Calculated properties

Task: estimate the PBEsol result for Mo<sub>3</sub>WN<sub>4</sub> (space group P6<sub>3</sub>mc, no. 186).
Answer: net magnetization 0.00 Bohr magnetons per atom

Task: estimate the r2SCAN result for Ga<sub>2</sub>ZnS<sub>2</sub>TeSe (space group P1, no. 1).
Answer: calculated bandgap energy 1.99 eV

Q: What does r2SCAN give for ZnGdAsO (space group P4/nmm, no. 129) (T/K = 300)?
A: The single-grain lattice thermal conductivity κ<sub>l</sub> (a axis, 100 nm grain) is 5.7 W/(m·K), the κ<sub>L</sub> ∥ b (within one 100 nm grain) is 5.7 W/(m·K) and the intragrain lattice thermal conductivity along c for a grain size of 100 nm is 1.4 W/(m·K).

Task: estimate the HSE06 result for TaCa<sub>3</sub>As<sub>3</sub>O (space group Pnma, no. 62).
Answer: calculated bandgap energy 1.92 eV

Task: estimate the PBEsol result for PtRu<sub>5</sub>CoNb<sub>5</sub> (space group Imm2, no. 44).
Answer: density of states within about 0.4 eV of the Fermi energy 0.922 states/eV per atom

Task: estimate the r²SCAN+rVV10 shifted to the HSE06 gap result for NpLaBr<sub>6</sub> (space group P-6, no. 174).
Answer: photon energy at which the direct absorption coefficient reaches 1 μm⁻¹ 3.86 eV, calculated excess of the optical onset over the energy gap 0.08 eV, photon energy at which the direct absorption coefficient reaches 10 μm⁻¹ 5.88 eV, optical absorption coefficient for vertical transitions at a wavelength of 589 nm 0.00 per μm and ideal solar cell efficiency η (thickness L = 0.5 μm, direct absorption) 0.1 %

Task: estimate the r2SCAN result for Cr<sub>2</sub>Na<sub>3</sub>H<sub>9</sub> (space group P-3m1, no. 164).
Answer: E<sub>hull</sub> 3 meV per atom, atomisation energy per atom 2.42 eV/atom and theoretical density 2.06 g/cm3

Task: estimate the PET-MAD-S 1.6 (machine-learned potential) result for NiCuO<sub>2</sub> (space group I4<sub>1</sub>22, no. 98) (biaxial ε<sub>∥</sub> = +3%, (100) plane).
Answer: cell volume per atom 10.3 Å³/atom